DFT results

| Crystal | Space group | Theory | Remark | Result |
|---|---|---|---|---|
| HgMg₂Ti | P4/mmm, tetragonal | DFT-PBEsol | - | unit-cell volume 75.31 Å³; number of formula units Z 1; volume per atom 18.83 Å³ |
| CdMgO₃Zn | Cm, monoclinic | DFT-PBEsol | - | unit cell volume (Z = 2) 156.9 Å³; volume per atom 13.08 Å³ |
| Ta13W6Pb | P4/mmm | r2SCAN+rVV10 | - | conventional cell volume 348.0 Å³; number of atoms in the cell 20 |
| CMo₂ | P3̄m1, trigonal | DFT (r2SCAN) | - | volume of the conventional unit cell (Z = 1) 37.45 Å³ |
| AuCl₃Rb | I4/mmm, tetragonal | DFT-PBE | - | cell volume 625.2 Å³; number of atoms in the cell 20; volume per atom 31.26 Å³ |
| AlGaSb₂ | R3m, rhombohedral | WC | - | cell volume (hexagonal axes) 345.8 Å³; number of formula units Z 3 |
| BSe₃W | R3̄m, rhombohedral | r2SCAN+rVV10 | - | unit cell volume (hexagonal axes) 565.8 Å³; number of atoms in the cell 30; volume per atom 18.86 Å³ |
| Hg₂Mg₄SeTe₅ | P3m1, trigonal | DFT (r2SCAN) | - | conventional cell volume 396.2 Å³; number of formula units Z 1; volume per atom 33.02 Å³ |
| Li₃Zn | P4/mmm, tetragonal | DFT-PBEsol | - | conventional cell volume 67.01 Å³; number of atoms in the cell 4; volume per atom 16.75 Å³ |
| Ti3B4 | Immm | DFT (r2SCAN) | - | unit-cell volume (Z = 2) 135.5 Å³; volume per atom 9.680 Å³ |
| O₃OsTl | R3̄, rhombohedral | DFT-PBEsol | - | cell volume (hexagonal axes) 491.7 Å³; number of formula units Z 6 |
| calcite-type BInO₃ | R3̄c, rhombohedral | MACE-MPA-0 (machine-learned potential) | - | cell volume V (hexagonal axes, Z = 6) 326.6 Å³ |
| CuGaSSe | I212121 | PET-MAD-S 1.6 (machine-learned potential) | - | volume of the conventional unit cell (Z = 4) 322.8 Å³ |
| In₈Mg | I4/mmm, tetragonal | BEEF-vdW | - | unit cell volume (18 atoms) 500.5 Å³; volume per atom 27.80 Å³ |
| D022 TiAl3 | I4/mmm | DFT (LDA) | - | cell volume (8 atoms) 121.4 Å³ |
| NiPdSiY₂ | Cm, monoclinic | PET-OMat-S (machine-learned potential) | - | unit cell volume 191.7 Å³; number of atoms in the cell 10 |
| CaLaNi | I4mm, tetragonal | DFT (r2SCAN) | - | cell volume V (6 atoms) 166.8 Å³ |
| ordered In₀.₈₇₅Ga₀.₁₂₅P₀.₆₂₅As₀.₃₇₅ | P3m1, trigonal | SOGGA | - | unit-cell volume 407.0 Å³; number of atoms in the cell 16 |
| C15 LaNi2 | Fd-3m | DFT-PBE | - | unit cell volume (Z = 8) 401.1 Å³ |
| Ag₂Zn₃ | R3̄m, rhombohedral | vdW-DF-C09 | - | volume of the unit cell (hexagonal axes) 221.8 Å³; number of formula units Z 3 |
| CGa₂S | R3m, rhombohedral | DFT-PBEsol | doubtful | cell volume (hexagonal axes, 12 atoms) 190.4 Å³ |
| AlAu₂Ti | Fm3̄m, cubic | DFT (r2SCAN) | - | cell volume 263.6 Å³; number of atoms in the cell 16 |
| GeSiSn₂ | R3m, rhombohedral | MACE-MPA-0 (machine-learned potential) | - | cell volume V (hexagonal axes) 334.0 Å³; number of formula units Z 3; volume per atom 27.83 Å³ |
| InAl3SbAs3 | P3m1 | DFT (r2SCAN) | - | unit cell volume 206.4 Å³; number of formula units Z 1 |
| Pb₃Sr | Pm3̄m, cubic | DFT-PBEsol | - | volume of the unit cell (4 atoms) 120.6 Å³; volume per atom 30.14 Å³ |
| ordered SnS₀.₅Te₀.₅ | R3̄m, rhombohedral | r2SCAN+rVV10 | - | cell volume V (hexagonal axes, 24 atoms) 664.1 Å³; volume per atom 27.67 Å³ |
| O₂TeY₂ | I4/mmm, tetragonal | r2SCAN+rVV10 | - | unit cell volume 190.1 Å³; number of atoms in the cell 10 |
| PtRu₅Sc₆ | Immm, orthorhombic | DFT (r2SCAN) | - | volume of the conventional unit cell 394.3 Å³; number of formula units Z 2 |
| Ni₈TaV | Pmmm, orthorhombic | DFT-PBEsol | - | conventional cell volume (Z = 1) 112.7 Å³; volume per atom 11.27 Å³ |
| Al₄H₄SSe₃ | P1, triclinic | HSE06+D3(BJ) | - | unit cell volume (Z = 1) 238.5 Å³ |
| Bi2GaInS6 | P-6m2 | DFT-PBE | - | unit-cell volume 255.8 Å³; number of atoms in the cell 10 |
| Al₅Co₂ | P6₃/mmc, hexagonal | RPBE | - | unit cell volume 395.4 Å³; number of formula units Z 4 |